Simulation summary

GaSe5Y5 in C2/m, neutral yttrium vacancy, Y-rich limit by r2SCAN -> defect formation energy 4.31 eV
zincblende InP, magnesium at the indium position, optimal growth conditions for forming the defect by r²SCAN+rVV10 with HSE06 band edges -> defect formation energy with EF halfway between the VBM and CBM 0.52 eV